r²SCAN run on Zr5Sb4 in P63/mcm finished: formation energy = -0.8 eV per atom
PBE0 run on Zr₇GeV₁₆O₅₆ in R-3 finished: formation energy = -2.7 eV per atom
r²SCAN run on Li₃SrVN₃ in R-3 finished: formation energy = -1.0 eV per atom
r²SCAN+rVV10 run on Zn3TeS2 in Cc finished: formation energy = -0.8 eV per atom
r²SCAN run on CoAu₃ in P-6m2 finished: formation energy = 0.2 eV per atom
r²SCAN+rVV10 run on BiNbF10 in P-1 finished: formation energy = -2.7 eV per atom
PBEsol run on Ti6SnPb in Pm-3, 1 + 1 superlattice finished: formation energy = -0.2 eV per atom
r²SCAN run on YCo2In in Fm-3m finished: formation energy = -0.1 eV per atom
r²SCAN run on Mn3Pd in Immm finished: formation energy = -0.3 eV per atom
MACE-MPA-0 (machine-learned potential) run on yttrium hafnate in C2/m finished: formation energy = -3.7 eV per atom
r²SCAN run on Mg₆PtZn₅ in P2/m finished: formation energy = -0.2 eV per atom
RPA@r²SCAN run on Mo₂ZrCN₂ in P3m1 finished: formation energy = -0.5 eV per atom
r²SCAN run on YTe₂ in P4/nmm finished: formation energy = -1.3 eV per atom
MACE-MPA-0 (machine-learned potential) run on InAl4PAs4 in Imm2 finished: formation energy = -0.4 eV per atom
r²SCAN run on Ca2Mn2Zn15 in R-3m finished: formation energy = -0.2 eV per atom
r²SCAN run on Hf₃CoGa₃ in C2/m finished: formation energy = -0.5 eV per atom